Computed values

compound	symmetry	method	result
O₄SiZr	No. 3	DFT-PBEsol	cell volume (Z = 3) 282.6 Å³; volume per atom 15.70 Å³
ClHRb₂	No. 123	DFT-r2SCAN	conventional cell volume (4 atoms) 133.5 Å³
HfNb₂Sn	No. 11	DFT-PBEsol	unit cell volume (8 atoms) 157.0 Å³
AuC₂GeW₄	No. 187	DFT-PBEsol	cell volume V (Z = 1) 107.4 Å³
IrPt5	C2/m	PET-MAD-S 1.6 (machine-learned potential)	volume of the conventional unit cell 182.0 Å³; number of formula units Z 2
FePZr	No. 62	DFT-PBEsol	cell volume V (12 atoms) 162.6 Å³; volume per atom 13.55 Å³
MgBi2O6	C2/m	DFT-PBEsol	unit cell volume (18 atoms) 255.2 Å³
CeTi	No. 166	PET-OMat-S (machine-learned potential)	cell volume V (hexagonal axes, 6 atoms) 131.8 Å³; volume per atom 21.97 Å³
β-NaO₃V	No. 62	r2SCAN+rVV10	cell volume 265.0 Å³; number of atoms in the cell 20; volume per atom 13.25 Å³
Al₅InN₆	No. 156	DFT-r2SCAN	unit cell volume 134.4 Å³; number of atoms in the cell 12
2H-LiSe₂Ta	-	DFT-r2SCAN	unit cell volume 144.2 Å³; number of atoms in the cell 8; volume per atom 18.02 Å³
In5Sb3S3	Pmm2	DFT-HSE06	cell volume V (11 atoms) 366.7 Å³
RbIn3	I-4m2	DFT-r2SCAN	cell volume V 841.5 Å³; number of atoms in the cell 24
zinc-blende AlAs	F-43m	DFT-HSE06	conventional cell volume 183.6 Å³; number of formula units Z 4; volume per atom 22.95 Å³
CaMn(BO3)2	R-3	DFT-r2SCAN	unit-cell volume (hexagonal axes, Z = 3) 300.3 Å³
O	No. 92	SCAN+rVV10	cell volume V 127.9 Å³; number of atoms in the cell 8
K2PtP2	Cmcm	DFT-PBE	unit-cell volume (Z = 4) 510.2 Å³
CdIn₄P₄Se	No. 160	PET-OMat-S (machine-learned potential)	volume of the unit cell (hexagonal axes) 812.4 Å³; number of atoms in the cell 30; volume per atom 27.08 Å³
Y₅Zn	No. 123	DFT (LDA)	volume of the unit cell 159.6 Å³; number of formula units Z 1
InBAs2	P3m1	PW91	unit-cell volume 168.2 Å³; number of atoms in the cell 8; volume per atom 21.03 Å³
Mg₂SSe₂Zn	No. 156	DFT-PBEsol	unit-cell volume (12 atoms) 284.1 Å³
Ba₅O₄Te	No. 63	DFT-r2SCAN	volume of the unit cell 1064 Å³; number of atoms in the cell 40
Ca2Co2GaC	Immm	DFT-r2SCAN	unit-cell volume (Z = 2) 211.2 Å³
MoV₆	No. 148	DFT-r2SCAN	volume of the unit cell (hexagonal axes, Z = 3) 285.1 Å³; volume per atom 13.58 Å³
Co₃S₂Sn₂	No. 166	HSE06+D3	unit cell volume (hexagonal axes, Z = 3) 322.6 Å³
Li₃SbSe₃	No. 148	DFT-PBE	unit cell volume (hexagonal axes) 1000 Å³; number of formula units Z 6; volume per atom 23.82 Å³
As₄Ga₃In	No. 9	DFT-PBEsol	cell volume (32 atoms) 774.7 Å³
La₃O₁₂Ti₄	No. 204	DFT-PBE	cell volume V (38 atoms) 482.6 Å³; volume per atom 12.70 Å³
IrO₂Pd	No. 166	vdW-DF-cx	cell volume (hexagonal axes) 150.2 Å³; number of atoms in the cell 12; volume per atom 12.52 Å³
Al₅Ge₃	No. 63	DFT-r2SCAN	volume of the unit cell 604.8 Å³; number of atoms in the cell 32
C₂F₂Ge₅	No. 63	r2SCAN+rVV10	unit cell volume 571.7 Å³; number of formula units Z 4
WC-type NNb	-	MACE-MPA-0 (machine-learned potential)	unit cell volume (2 atoms) 21.83 Å³